{"formula": "FeNa2S4Si", "sg": "I222", "xc": "r2SCAN", "mass density [g/cm^3]": 1.99, "decomposition energy ΔE_d (compound minus competing phases) [meV atom⁻¹]": 81, "E_coh [eV per atom]": 3.86}
{"formula": "F6Mn2V", "sg": "Pbcn", "xc": "r2SCAN", "maximum local moment m_max [Bohr magnetons]": 4.20, "saturation magnetisation μ_0M_s [T]": 0.00, "energy gain of the FM state over the most stable alternative spin configuration [meV per magnetic atom]": -24}
{"formula": "KAs3O4Cl2", "sg": "P1", "xc": "HSE06", "calculated min. direct gap [eV]": 3.98}
{"formula": "PaRe2", "sg": "I41/amd", "xc": "PET-OMat", "temperature derivative of pressure at constant volume and 300 K from a machine-learned interatomic potential [MPa/K]": 2.34}